Calculated properties

Y2ScPt3Si4 (No. 115) by r²SCAN → mean interband ε2 from 800 to 2500 nm 25
ScAl3N4 (010) [Cm] [wurtzite (11-20)] on top of HfZrO4 (10-2) [P2_1] [ferroelectric hafnia (210)] by r2SCAN+rVV10 → work of separation 1.98 J/m², shortest distance across 1.80 Å, interface dipole -0.24 eV
C20H24N6NiO4 (No. 2) by r2SCAN+rVV10 shifted to the HSE06 gap → refractive index at 589 nm (at 44° from a) 1.73, refractive index at 589 nm (at 34° from c) 1.90, refractive index at 589 nm (at 24° from b) 2.07
BeZnTe2 (No. 122), Ga-for-Zn substitution, 1 in every 8 substituted by MACE-MPA-0 (machine-learned potential) → substitution energy 0.46 eV
Sb16Te3 (R-3m) by r2SCAN+rVV10 → electrons per atom (filled shells, Te 5p) 4.2, band centre from the Fermi level (filled shells, Te 5p) -3.39 eV
Rh2Si2Se (No. 194) by r2SCAN+rVV10 → density 7.09 g/cm³, energy above competing phases 163 meV/atom, cohesive energy 5.38 eV/atom, states at Fermi level 0.11 per eV per atom
MnTa6C3S6 (C2/m) by r²SCAN → sizes of spin moments (with spin-orbit coupling, Mn) 4.21 μB
Rb2S5(011) surface (No. 19), top layer Rb (out of Rb2S2), then a half layer of S, RbS2 (out of Rb2S2) and S by r2SCAN+rVV10 → surface energy 0.33 J/m2